Calculated properties

| Compound | Symmetry | Case | Method | Remark | Result |
|---|---|---|---|---|---|
| NbSe2IBr | P-1 | two-dimensional structure, 2-layer stack | rVV10 | - | surface electron affinity χ 4.3 eV |
| AsS2 | P2_1 | (11-1) surface, top layer S, then AsS and 2 S, from the bulk band edges | r2SCAN+rVV10 | - | surface electron affinity χ 4.3 eV |
| WMoS3Te | - | two-dimensional structure, under an in-plane biaxial strain of +3.2% | WC | doubtful | electron affinity χ 4.9 eV |
| Ca3Co2O6 | C2/c | (001) surface, top layer Ca, then O, from the bulk band edges | r2SCAN+U | - | surface electron affinity χ 2.8 eV |
| PbSnSe2 | - | two-dimensional structure | HSEsol | doubtful | electron affinity χ 4.8 eV |
| Cu2SiSe3 | Cmc2_1 | (110) surface, top layer CuSiSe2, then Cu2Se2, from the bulk band edges | DFT (r2SCAN) | - | surface electron affinity χ 4.2 eV |
| Mg5CoO6 | C2/m | (131) surface, top layer Mg5CoO6, then Mg5CoO6, from the bulk band edges | r2SCAN+U | - | surface electron affinity χ 1.3 eV |
| A-site-ordered perovskite CaCu3Mn4O12 | - | (310) surface, top layer Cu (out of Cu2Mn2), then 3 O, from the bulk band edges | DFT (r2SCAN) | - | surface electron affinity χ 5.1 eV |
| AgCuAl2O4 | P-6m2 | (10-10) surface, top layer AgO2, then 2 Al, from the bulk band edges | hybrid DFT (HSE06) | - | surface electron affinity χ 3.2 eV |
| LuMoO4 | C2/c | (11-1) surface, ending in half a plane of O over Mo, from the bulk band edges | r2SCAN+U | - | surface electron affinity χ 5.8 eV |
| SrCu(OH)4·H2O | P2/c | (10-1) surface, top layer H, then half a layer of O, H, H, SrO, H and 2 O, from the bulk band edges | DFT (r2SCAN) | - | surface electron affinity χ 2.4 eV |
| Ca2ScMoO6 | P2_1/c | (001) surface, top layer 2 O, then ScMo, from the bulk band edges | r2SCAN+U | - | surface electron affinity χ 3.7 eV |
| orthorhombic perovskite TbRhO3 | - | (100) surface, top layer 2 O, then Tb, from the bulk band edges | DFT (r2SCAN) | 4f levels left out | surface electron affinity χ 3.7 eV |
| PbAt2 | - | two-dimensional structure, bilayer, 0° twist, At over deeper-lying At | rVV10 | - | electron affinity χ 4.2 eV |
| cesium tetrafluoroantimonate(III) | C2 | (100) surface, t_film = 3.8 Å | mBEEF | - | surface electron affinity χ 2.4 eV |
| CsHg2GaTe4 | I222 | (001) surface, t_film = 18.9 Å | HSEsol | - | surface electron affinity χ 3.7 eV |
| Na(H3PO4)(H2PO4) | P21/c | (100) surface, ending in H over H and O, from the bulk band edges | hybrid DFT (HSE06) | - | surface electron affinity χ 1.6 eV |
| Hf2(AsO4)2(SO4) | Cc | (010) surface, top layer half a layer of Hf, then O, 3 O, 2 O, 2 O, AsS, 3 O and O, from the bulk band edges | hybrid DFT (HSE06) | - | surface electron affinity χ 2.4 eV |
| CuAlSeS | Cc | (11-1) surface, top layer S, then Al, from the bulk band edges | hybrid DFT (HSE06) | - | surface electron affinity χ 3.4 eV |
| Cu9O2(PO4)4(OH)2 | P-1 | (010) surface, top layer O, then CuO, from the bulk band edges | hybrid DFT (HSE06) | - | surface electron affinity χ 4.6 eV |
| HfZrVS6 | Cm | two-dimensional structure, 2-layer stack | HSE06+D3(BJ) | doubtful | surface electron affinity χ 5.8 eV |
| ilmenite-type calcium stannate | - | (0001) surface, top layer Ca, then 3 O, from the bulk band edges | hybrid DFT (HSE06) | - | surface electron affinity χ 0.3 eV |
| SnGe4 | I4_1/a | (100) surface, 9.2 Å thick hydrogen-passivated film | DFT (LDA) | - | surface electron affinity χ 3.1 eV |
| CdZn4Se4Te | R3m | (11-20) surface, t_film = 4.1 Å | HISS+SOC | - | surface electron affinity χ 3.0 eV |